Calculated properties

crystal & symmetry & system & theory & remark & result \\
\hline
PbSnS$_{2}$ & P2$_{1}$/m, #11 & 2D form, 3-layer slab & DFT-LDA & - & hole mass (harmonic mean over directions) 0.453 m_e \\
MgZnO2 & P3m1 & +3% uniaxial strain along [0001] & DFT (PBEsol) & doubtful & hole mass (harmonic mean over directions) 0.750 m_e \\
Al3Sb2As & I-4m2 & - & DFT (PBEsol) & - & hole mass (harmonic mean over directions) 0.184 m_e; shear modulus (Hill average) 31.34 GPa; Young's modulus (Hill average) 79.85 GPa; elastic constant C11 107.0 GPa; elastic constant C12 25.66 GPa \\
MgZn$_{3}$Se$_{4}$ & I$\bar{4}$2m, #121 & - & DFT (PBE) & - & hole mass (harmonic mean over directions) 0.271 m_e \\
titanium orthosilicate (TiSiO$_{4}$) & Cmmm, #65 & biaxially strained by +1.5% in the (010) plane & DFT-LDA & - & hole mass (harmonic mean over directions) 1.812 m_e \\
Li$_{8}$Te$_{3}$O & Pm$\bar{3}$m, #221 & - & DFT-LDA & - & hole mass (harmonic mean over directions) 0.608 m_e \\
CdZn2SSe2 & I-4m2 & - & mBJ & - & hole mass (harmonic mean over directions) 0.451 m_e \\
AlBP$_{2}$ & P3m1, #156 & biaxially strained by +0.5% in the (11$\bar{2}$0) plane & DFT-LDA & doubtful: the gap is so narrow that the bands may be inverted & hole mass (harmonic mean over directions) 0.405 m_e \\
barium copper sulfide fluoride (BaCuSF) & P4/nmm, #129 & fixed BaCuSeF cell & DFT-LDA & - & hole mass (harmonic mean over directions) 0.889 m_e \\
InAl$_{2}$BN$_{4}$ & P$\bar{4}$2m, #111 & under uniaxial strain of -1% in the [001] direction & DFT (PBEsol) & - & hole mass (harmonic mean over directions) 0.513 m_e; shear modulus (Hill average) 117.8 GPa; Young's modulus (Hill average) 298.3 GPa; elastic constant C11 325.7 GPa; elastic constant C12 159.2 GPa \\
YGaN$_{2}$ & P3m1, #156 & biaxially strained by -3% in the (0001) plane & DFT (PBEsol) & - & hole mass (harmonic mean over directions) 1.483 m_e; shear modulus (Hill average) 28.65 GPa; Young's modulus (Hill average) 80.64 GPa; elastic constant C11 212.6 GPa; elastic constant C12 98.97 GPa \\
GaAlSb$_{2}$ & I$\bar{4}$2d, #122 & - & vdW-DF-cx & - & hole mass (harmonic mean over directions) 0.109 m_e \\